First-principles data

A15 Ta3Sn by isotropic Eliashberg theory in PBEsol, with spin-orbit coupling -> isotropic Eliashberg Tc with SOC 20.6 K